First-principles data

Crystal	Space group	Case	Theory	Remark	Result
Sc₃RhIr₂Sn₃	P6̄2m	-	r²SCAN	metallic, and in good metals electrons carry most of the heat	B/G 2.38; longitudinal sound velocity 4.69 km/s; transverse sound velocity 2.43 km/s; average speed of sound 2.73 km/s; Debye temperature TD 306 K; κ_min 0.76 W/(m K)
germanium-tellurium-sulfur glass (31 at.% Ge, 50 at.% Te and 19 at.% S)	-	-	r2SCAN+rVV10	a learned potential made the glass	density (d) 4.815 g/cm3; elastic modulus 20.689 GPa; ⟨CN⟩ 2.670; average nearest-neighbor bond length 2.546 Å; energy of formation -0.033 eV/atom
AlBN₂	P4̄m2	+1.5% (110) biaxial strain	HSE	-	calculated band gap 4.44 eV
aluminium fluoride (AlF₃)	Cmcm	chlorine substitutional on fluorine, 16h position, fractional coordinates 0.18, 0.11, 0.53	r2SCAN with HSE06 band edges	-	unpaired electron number in the q = +2 state 0.00; unpaired electron number in the q = +1 state 1; unpaired electron number in the q = 0 state 0.00
NbIn32Sn16Te15	P-4	-	r2SCAN+rVV10	-	theoretical density 5.48 g/cm3; E_hull (compound itself excluded from the hull) 102 meV/atom; crystal binding energy relative to isolated atoms 3.00 eV/atom; Fermi-level density of states 0.00 per eV per atom
CdZnTe2	P-4m2	electrons	PBEsol on HSE06 bands + SOC	-	DOS effective mass including valley degeneracy at 300 K 0.11 mₑ; band-edge effective density of states at T = 300 K 0.091 ×10¹⁹ per cm³; modelled thermoelectric power at 1 × 10¹⁸ carriers/cm³ and 300 K -210 uV/K; modeled (S²σ)_max at 300 K 9.3 μW/(cm K²); high-frequency dielectric constant 7.30; static relative permittivity 10.1
Zn₃TeSe₂	Cc	-	r2SCAN+rVV10 and r2SCAN	-	elastic stiffness C11 107 GPa; elastic stiffness C12 43.5 GPa; elastic stiffness C13 35.9 GPa; elastic stiffness C22 106 GPa; elastic stiffness C23 36.2 GPa; elastic stiffness C33 113 GPa
WMoRh2	Pmm2	-	r²SCAN	-	elastic stiffness C11 564 GPa; elastic stiffness C12 172 GPa; elastic stiffness C13 161 GPa; elastic stiffness C22 559 GPa; elastic stiffness C23 202 GPa; elastic stiffness C33 511 GPa
BaPdMoO₆	P312	-	r2SCAN shifted to the HSE06 gap	-	static refractive index n(0) 2.33; high-frequency dielectric constant 5.42; refractive index at a wavelength of 589 nm 2.49; zero-frequency electronic birefringence Δn(0) 0.266; double refraction for 589 nm light 0.335; Abbe no. 9.6
Ta₅Nb₇	Cmmm	-	r²SCAN	-	average QTAIM atomic volume of Ta 18.7 Å3; average QTAIM atomic volume of Nb 17.5 Å3
columbite-type magnesium niobate	-	vacancy on the oxygen sublattice, crystallographic site 8d, x/a = 0.08, y/b = 0.12, z/c = 0.59	r2SCAN with HSE06 band edges	further charges may be stable	zero-phonon line for hole capture in charge state +1 3.57 eV; reorganization energy for hole capture by the q = +1 defect 0.98 eV; mean energy of the phonons coupled to hole capture by a centre of charge +1 77 meV; lower-bound Huang-Rhys factor for capture of a hole by the defect with charge +1 12.7; peak emission energy Eem for hole capture at charge +1 (if radiative) 2.58 eV
Ir₃CoCu₂Al₆	Pmm2	palladium substitutional on copper (14-fold site), substituted fraction x = 1/8	GGA-PBEsol	-	lattice parameter a 2.926 Å; unit cell dimension b 4.211 Å; c-axis lattice parameter 12.65 Å; average of the 14 shortest interatomic distances from the doping site 2.768 Å; relative change in mean atomic volume 0.329 %